First-principles data

| compound | symmetry | system | lab value | functional | remark | result |
|---|---|---|---|---|---|---|
| orthorhombic FeIr2Rh | Pmm2, No. 25 | - | - | PBEsol+DMFT | not the ground state | electronic heat capacity coefficient 30.356 mJ/(mol K²) |
| hexagonal CrSeS | P63mc, No. 186 | - | - | r2SCAN+rVV10 | - | C_V at 50 K 12.6 J/(mol K); C_V at 100 K 34.8 J/(mol K); C_V at 200 K 58.5 J/(mol K); C_V at 298 K 66.6 J/(mol K); C_V at 600 K 72.6 J/(mol K); C_V at 1000 K 74.1 J/(mol K) |
| orthorhombic CaO3 | Aea2, No. 41 | - | - | r2SCAN, quasi-harmonic to first order, at constant pressure, with the electrons' part, if any | - | heat capacity at constant pressure at 300 K (r2SCAN) 77.6 J/(mol K) |
| hexagonal Hf2ReCo3 | P63/mmc, No. 194 | - | - | PBEsol+DMFT | - | electronic heat capacity coefficient 8.616 mJ/(mol K²) |
| monoclinic FeIr2Cu | C2/m, No. 12 | - | - | DFT (r2SCAN) | - | energy above hull (E_hull) 73 meV/atom; cohesion energy 5.74 eV per atom; electronic DOS g(E_F) 0.69 per eV per atom; bare Sommerfeld coefficient 6.52 mJ/(mol K²); density ρ 15.75 g/cm³; formation enthalpy with spin-orbit coupling -0.044 eV per atom |
| NiBi4 | P4/nbm | (101) surface, 9.0 Å film | - | PBEsol+DMFT | - | electronic heat capacity coefficient 6.085 mJ/(mol K²) |
| cubic Fr2LiCeBr6 | Fm-3m, No. 225 | - | - | r2SCAN+U | - | 50 K vibrational entropy 147 J/(mol K); 100 K vibrational entropy 278 J/(mol K); 200 K vibrational entropy 437 J/(mol K); 298 K vibrational entropy 533 J/(mol K); 600 K vibrational entropy 706 J/(mol K); 1000 K vibrational entropy 833 J/(mol K) |
| orthorhombic GaAl4As4Sb | Imm2, No. 44 | - | - | PET-OMAD-S (machine-learned potential) | - | lowest zone-centre optic mode frequency (negative when imaginary) 54.83 cm⁻¹; average linear CTE at 300 K 3.118 ×10⁻⁶ K⁻¹; macroscopic Grüneisen parameter at 300 K 0.373; C_p at 300 K 225.5 J/(mol K); S_298.15 312.0 J/(mol K) |
| monoclinic HfSnS4 | P2/m, No. 10 | - | - | r2SCAN+rVV10 | - | C_V at 50 K 37.2 J/(mol K); C_V at 100 K 78.6 J/(mol K); C_V at 200 K 122.4 J/(mol K); C_V at 298 K 136.2 J/(mol K); C_V at 600 K 145.8 J/(mol K); C_V at 1000 K 148.2 J/(mol K) |
| monoclinic Li2SeO4·H2O | P21, No. 4 | - | standard entropy 181.8 J/(mol K) for Li2SeO4(H2O) (single crystal, 298.15 K, derived from formation enthalpy and Gibbs energy, uncertainty 19.4, solubility and calorimetry) | DFT (r2SCAN) | - | 50 K vibrational entropy 16 J/(mol K); 100 K vibrational entropy 48 J/(mol K); 200 K vibrational entropy 112 J/(mol K); 298 K vibrational entropy 168 J/(mol K); 600 K vibrational entropy 297 J/(mol K); 1000 K vibrational entropy 406 J/(mol K) |
| triclinic Ba2NiTe4O10Cl2 | P-1, No. 2 | - | - | r2SCAN+U | - | 50 K vibrational entropy 63 J/(mol K); 100 K vibrational entropy 175 J/(mol K); 200 K vibrational entropy 365 J/(mol K); 298 K vibrational entropy 509 J/(mol K); 600 K vibrational entropy 806 J/(mol K); 1000 K vibrational entropy 1037 J/(mol K) |
| orthorhombic Sc6HfIn5 | Immm, No. 71 | - | - | DFT (r2SCAN) | - | energy above hull (E_hull) 58 meV/atom; cohesion energy 3.98 eV per atom; electronic DOS g(E_F) 0.69 per eV per atom; bare Sommerfeld coefficient 19.6 mJ/(mol K²); density ρ 6.28 g/cm³; formation enthalpy with spin-orbit coupling -0.436 eV per atom |
| monoclinic K2TlCu3F12 | C2/m, No. 12 | - | - | DFT (r2SCAN) | - | energy above hull (E_hull) 29 meV/atom; cohesion energy 3.59 eV per atom; electronic DOS g(E_F) 0.07 per eV per atom; bare Sommerfeld coefficient 2.9 mJ/(mol K²); density ρ 4.38 g/cm³; formation enthalpy with spin-orbit coupling -2.136 eV per atom |
| a-Ni-Co-P (25 at.% Co and 6 at.% P, balance Ni) | - | - | - | DFT (r2SCAN) | a learned potential made the glass; some cells are partly ordered | S_vib(300 K) 3.58 k_B per atom; zero-point energy (ZPE) 37.0 meV/atom |
| orthorhombic IrCo3 | Imm2, No. 44 | - | - | PBEsol+DMFT | - | electronic heat capacity coefficient 49.76 mJ/(mol K²) |
| monoclinic NbBr4 (niobium tetrabromide) | C2/m, No. 12 | - | - | r2SCAN+rVV10 | - | 50 K vibrational entropy 34.5 J/(mol K); 100 K vibrational entropy 84.0 J/(mol K); 200 K vibrational entropy 155.5 J/(mol K); 298 K vibrational entropy 202.0 J/(mol K); 600 K vibrational entropy 287.5 J/(mol K); 1000 K vibrational entropy 350.5 J/(mol K) |
| non-crystalline Se-S-In (36 at.% S and 8 at.% In, balance Se) | - | - | - | r2SCAN+rVV10 | a learned potential made the glass | S_vib(300 K) 4.85 k_B per atom; zero-point energy (ZPE) 30.3 meV/atom |
| Cu5Sn4-based alloy with site fractions of 6/15 Ni on the Cu sublattice and 2/12 In on the Sn sublattice | - | - | - | DFT (r2SCAN) | - | relative formation volume -8.69 %; ΔH_f -0.150 eV/atom; energy above the convex hull of competing phases -0.0044 eV/atom |
| tetragonal SrCu2Al9 | I41/amd, No. 141 | - | - | DFT (r2SCAN) | - | energy above hull (E_hull) 58 meV/atom; cohesion energy 3.65 eV per atom; electronic DOS g(E_F) 0.36 per eV per atom; bare Sommerfeld coefficient 10.2 mJ/(mol K²); density ρ 3.70 g/cm³ |
| tetragonal Co2Al3 | I4/mmm, No. 139 | - | - | PBEsol+DMFT | - | electronic heat capacity coefficient 18.995 mJ/(mol K²) |
| cubic NbV2 | Fd-3m, No. 227 | - | - | PBEsol+DMFT | - | electronic heat capacity coefficient 19.020 mJ/(mol K²) |
| durangite (NaAl(AsO4)F) | - | - | - | DFT (r2SCAN) | - | C_V at 50 K 15.2 J/(mol K); C_V at 100 K 52.8 J/(mol K); C_V at 200 K 111.2 J/(mol K); C_V at 298 K 143.2 J/(mol K); C_V at 600 K 180.0 J/(mol K); C_V at 1000 K 192.0 J/(mol K) |
| Y2Nb2GeSi | P4mm | - | - | DFT (r2SCAN) | - | energy above hull (E_hull) 13 meV/atom; cohesion energy 5.68 eV per atom; electronic DOS g(E_F) 0.33 per eV per atom; bare Sommerfeld coefficient 4.74 mJ/(mol K²); density ρ 6.11 g/cm³ |
| orthorhombic CaMgPt2 | Pmmm, No. 47 | - | - | DFT (r2SCAN) | - | energy above hull (E_hull) 93 meV/atom; cohesion energy 4.65 eV per atom; electronic DOS g(E_F) 0.24 per eV per atom; bare Sommerfeld coefficient 2.28 mJ/(mol K²); density ρ 10.47 g/cm³; formation enthalpy with spin-orbit coupling -0.812 eV per atom |
| amorphous Si oxynitride with 51% N | - | - | - | r2SCAN+rVV10 | a learned potential made the glass | S_vib(300 K) 1.38 k_B per atom; zero-point energy (ZPE) 109 meV/atom |
| rhombohedral La2Ga2Se | R-3m, No. 166 | - | - | r2SCAN+rVV10 | - | energy above hull (E_hull) 0.0 meV/atom; cohesion energy 4.89 eV per atom; electronic DOS g(E_F) 0.35 per eV per atom; bare Sommerfeld coefficient 4.15 mJ/(mol K²); density ρ 6.44 g/cm³ |
| β-FeB | Pnma | - | standard entropy 27.7 J/(mol K) (298 K) | DFT (r2SCAN) | - | 50 K vibrational entropy 0.6 J/(mol K); 100 K vibrational entropy 4.8 J/(mol K); 200 K vibrational entropy 17.8 J/(mol K); 298 K vibrational entropy 30.2 J/(mol K); 600 K vibrational entropy 59.0 J/(mol K); 1000 K vibrational entropy 83.0 J/(mol K) |
| tetragonal BaMg2P2 | I4/mmm, No. 139 | - | - | PET-OMAD-S (machine-learned potential) | - | S_298.15 153.00 J/(mol K) |
| Sc3Co2Si3 | Cmcm | - | - | DFT (r2SCAN) | - | 50 K vibrational entropy 7.2 J/(mol K); 100 K vibrational entropy 43.2 J/(mol K); 200 K vibrational entropy 127.2 J/(mol K); 298 K vibrational entropy 193.6 J/(mol K); 600 K vibrational entropy 324.0 J/(mol K); 1000 K vibrational entropy 424.0 J/(mol K) |
| tetragonal Sr2Ni4AlGe3 | P-4m2, No. 115 | - | - | DFT (r2SCAN) | - | energy above hull (E_hull) 91 meV/atom; cohesion energy 4.21 eV per atom; electronic DOS g(E_F) 0.65 per eV per atom; bare Sommerfeld coefficient 15.4 mJ/(mol K²); density ρ 6.29 g/cm³ |
| monoclinic Sn6PoSe5 | C2/m, No. 12 | - | - | r2SCAN+rVV10 | - | energy above hull (E_hull) 55 meV/atom; cohesion energy 3.43 eV per atom; electronic DOS g(E_F) 0.002 per eV per atom; bare Sommerfeld coefficient 0.06 mJ/(mol K²); density ρ 6.52 g/cm³; formation enthalpy with spin-orbit coupling -0.345 eV per atom |
| La2AgAl3Ge4 | P-4m2 | - | - | DFT (r2SCAN) | - | energy above hull (E_hull) 116 meV/atom; cohesion energy 4.13 eV per atom; electronic DOS g(E_F) 0.31 per eV per atom; bare Sommerfeld coefficient 7.3 mJ/(mol K²); density ρ 5.93 g/cm³ |